At the r²SCAN with HSE06 band edges level, F on O's site in Sr2B5O9(OH)·H2O in P1 (site 1a at 0.85 0.21 0.21, in the growth that favours it most) shows a formation energy with the Fermi level at midgap of 1.72 eV.
According to DFT-r2SCAN, ordered PtIn0.5Ga0.5 in P21/m, No. 11 has an intensity reflection coefficient at 450 nm of 51 %, an intensity reflection coefficient at 550 nm of 52 %, an intensity reflection coefficient at 633 nm of 54 % and an intensity reflection coefficient at 650 nm of 54 %.
According to DFT-r2SCAN, TaNi14In in P4/mmm has a smallest nickel–nickel separation d_min of 2.44 Å, a minimum Ni–In interatomic distance of 2.54 Å and a minimum Ta–Ni interatomic distance of 2.54 Å.
According to r²SCAN+rVV10, amorphous Si95Mg5 oxide (remark: a learned potential made the glass) has a harmonic c_V at 500 K of 0.973 J/(g K) and a harmonic c_V at 600 K of 1.04 J/(g K).
At the r²SCAN+rVV10 level, HgZn6O7 in P63, No. 173 shows a bulk elastic modulus of 144 GPa.
At the vdW-DF2 level, NiCo6Ge in P-6m2 (+1.5% biaxial strain in the (0001) plane) shows a DOS within ~0.2 eV of E_F of 1.306 states/eV per atom, a spin polarization around the Fermi energy of -71.39 %, a maximum local spin moment of 1.502 μ_B, an energy relative to the unstrained structure of 4.932 meV per atom and a ⟨σ_∥⟩ (tension positive) of 4.119 GPa.
At the r²SCAN+rVV10 level, La4BiSb2As in P2/m shows a real permittivity ε′ at 633 nm of 8.4 and an ε″(633 nm) of 8.6.
According to DFT-HSE06, Rb2CaMnI6 in R-3, No. 148 has a calculated VBM–CBM gap of 4.18 eV.
According to r²SCAN+rVV10, the 121Sb Mössbauer spectrum of SnSb2F8 in C2/m has a Sb Mössbauer isomer shift with respect to InSb of -7.67 mm/s, a Sb quadrupole coupling constant of 12.21 mm/s, an antimony electric field gradient (V_zz) of -27.8 ×10²¹ V/m² and a η of the EFG at Sb of 0.84.
At the r²SCAN+rVV10 with HSE06 band edges level, a Sn substitutional on As (Sn_As) in Ba2SrAs4 in Fdd2, No. 43 (site 16b at 0.08 0 0.01) shows a N_unpaired (q = +1) of 0.00, a N_unpaired (q = 0) of 1 and a N_unpaired (q = -1) of 0.00.
At the r²SCAN+rVV10 level, Ba3Pt2Zn2As4 in P-3m1 shows a V/N of 24.8 Å^3/atom.
At the DFT-r2SCAN level, Ba2Pd6InSn in C2/m, No. 12 shows an In quadrupolar coupling magnitude of 456 MHz, a highest-frequency In NQR line of 76.0 MHz, a tin electric field gradient (V_zz) of -19.7 ×10²¹ V/m² and a η of the EFG at Sn of 0.06.
At the DFT-r2SCAN level, SbO(AsO4) in C2/c (at 600 K) shows a median mean free path Λ of thermal energy carriers of 20 nm, a median v_g (heat carriers) of 3.1 km s⁻¹ and a median phonon scattering time for heat-carrying modes of 5.8 ps.
At the DFT-r2SCAN level, Pd3AuCu4Sn4 in I4mm shows a ρ of 10.07 g cm⁻³, a mean NN distance of 2.693 Å, a unit cell dimension a of 5.589 Å, a c-axis lattice parameter of 13.15 Å, an avg. distance from Pd to its 9 NNs of 2.736 Å and an avg. distance from Au to its 9 NNs of 2.753 Å.
At the DFT-HSE06 level, interstitial N (N_i) in O0.6La0.2Al0.2 glass (mean over sites) (remark: this method failed its lab check; a learned potential made the glass) shows an ε(0/3-) − E_v of 2.99 eV and an E_c − ε(0/3-) of 2.28 eV.
At the DFT-r2SCAN level, silver metasilicate in P212121, No. 19 shows a ρ of 6.01 g cm⁻³, an E_hull (compound itself excluded from the hull) of 13 meV per atom and an atomization energy per atom of 4.73 eV/atom. In the lab, it shows a density of 6070 kg/m³ (orthorhombic).